{"formula": "tetragonal yttrium magnesium silicide YMg2Si2", "sg": "I4/mmm", "xc": "DFT (r2SCAN)", "elastic stiffness constant C11 [GPa]": 124, "elastic stiffness constant C12 [GPa]": 46.7, "elastic stiffness constant C13 [GPa]": 43.7, "elastic stiffness constant C33 [GPa]": 146, "elastic stiffness constant C44 [GPa]": 28.9, "elastic stiffness constant C66 [GPa]": 49.2}
{"formula": "TmRh3B2", "sg": "P6/mmm", "xc": "DFT (r2SCAN)", "elastic stiffness constant C11 [GPa]": 407, "elastic stiffness constant C12 [GPa]": 121, "elastic stiffness constant C13 [GPa]": 173, "elastic stiffness constant C33 [GPa]": 331, "elastic stiffness constant C44 [GPa]": 110}
{"formula": "monoclinic AsSc3Te3", "sg": "P21/m", "xc": "r2SCAN+rVV10", "elastic stiffness constant C11 [GPa]": 90.5, "elastic stiffness constant C12 [GPa]": 38.8, "elastic stiffness constant C13 [GPa]": 20.6, "elastic stiffness constant C22 [GPa]": 100, "elastic stiffness constant C23 [GPa]": 21.5, "elastic stiffness constant C33 [GPa]": 112}
{"formula": "MgNiIr", "sg": "Imma", "xc": "DFT (r2SCAN)", "elastic stiffness constant C44 [GPa]": 90.2, "elastic stiffness constant C55 [GPa]": 110, "elastic stiffness constant C66 [GPa]": 61.0}
{"formula": "tetragonal Ti-Ni-Zn compound Ti2Ni9Zn", "sg": "P4/mmm", "xc": "DFT (r2SCAN)", "elastic stiffness constant C11 [GPa]": 294, "elastic stiffness constant C12 [GPa]": 160, "elastic stiffness constant C13 [GPa]": 167, "elastic stiffness constant C33 [GPa]": 285, "elastic stiffness constant C44 [GPa]": 136, "elastic stiffness constant C66 [GPa]": 135}
{"formula": "cubic yttrium cobalt carbide YCo3C", "sg": "Pm-3m", "xc": "DFT (r2SCAN)", "elastic stiffness constant C11 [GPa]": 307, "elastic stiffness constant C12 [GPa]": 80.9, "elastic stiffness constant C44 [GPa]": 55.6}
{"formula": "monoclinic O5SrTeZn", "sg": "C2/c", "xc": "DFT (r2SCAN)", "remark": "elastically unstable", "elastic stiffness constant C44 [GPa]": 3.9, "elastic stiffness constant C55 [GPa]": 68.8, "elastic stiffness constant C66 [GPa]": 23.3, "elastic stiffness constant C15 [GPa]": 60.6, "elastic stiffness constant C25 [GPa]": 20.1, "elastic stiffness constant C35 [GPa]": -4.5}
{"formula": "In2Nb3Cl9", "sg": "C2/m", "xc": "DFT (r2SCAN)", "elastic stiffness constant C44 [GPa]": 5.9, "elastic stiffness constant C55 [GPa]": 3.0, "elastic stiffness constant C66 [GPa]": 10.8, "elastic stiffness constant C15 [GPa]": -0.9, "elastic stiffness constant C25 [GPa]": -0.1, "elastic stiffness constant C35 [GPa]": -2.5}
{"formula": "monoclinic Mg-Pd-Au compound Mg2Pd2Au3", "sg": "C2/m", "xc": "DFT (r2SCAN)", "elastic stiffness constant C11 [GPa]": 178, "elastic stiffness constant C12 [GPa]": 118, "elastic stiffness constant C13 [GPa]": 95.4, "elastic stiffness constant C22 [GPa]": 155, "elastic stiffness constant C23 [GPa]": 102, "elastic stiffness constant C33 [GPa]": 182}
{"formula": "monoclinic Ca2CrO7P", "sg": "Cm", "xc": "r2SCAN+U and HSE06", "elastic stiffness constant C46 [GPa]": 21.3}
{"formula": "Sr2ZnSnS5", "sg": "Cmc21", "xc": "DFT (r2SCAN)", "elastic stiffness constant C44 [GPa]": 26.0, "elastic stiffness constant C55 [GPa]": 31.8, "elastic stiffness constant C66 [GPa]": 27.0}
{"formula": "monoclinic S3SeTaW", "sg": "Pm", "xc": "r2SCAN+rVV10", "elastic stiffness constant C44 [GPa]": 13.2, "elastic stiffness constant C55 [GPa]": 13.4, "elastic stiffness constant C66 [GPa]": 78.9, "elastic stiffness constant C15 [GPa]": -3.9, "elastic stiffness constant C25 [GPa]": 3.1, "elastic stiffness constant C35 [GPa]": -0.2}